Simulation summary

α-quartz SiO2, nearest-neighbor V(Si)–Zr(Si) pair / DFT-HSE06 (remark: Zr_Si–v_Si(-2) can rearrange into a lower defect; Zr_Si–v_Si(-2) may not be converged; Zr_Si–v_Si can rearrange into a lower defect) / total spin moment for q = -2 0 Bohr magnetons
2H-MoS2, nearest-neighbor W(Mo)–N(S) pair / DFT-HSE06 / total spin moment for q = 0 1 Bohr magnetons / total spin moment for q = -1 0 Bohr magnetons
cubic diamond (C), nearest-neighbor Sn(C)–Sn(C) pair / DFT-HSE06 (remark: Sn_C–Sn_C(0) may not be converged) / total spin moment for q = 0 0 Bohr magnetons
wurtzite GaN in P63mc, Fe on Ga's site next to Li on Ga's site / DFT-HSE06 (remark: another spin is within 0.1 eV) / total spin moment for q = 0 5 Bohr magnetons